Calculated properties

When the (001) surface of ZrSi2 in Fddd (ending in ZrSi2 over ZrSi2) is calculated with DFT-r2SCAN, the surface energy per unit area is 1.70 J m⁻². When an a-HfSiO4/1L WSe2 stack is calculated with r²SCAN with hybrid band edges (remark: a learned potential made the glass; this method failed its lab check), the electron injection barrier is 1.395 eV and the hole injection barrier is 4.403 eV.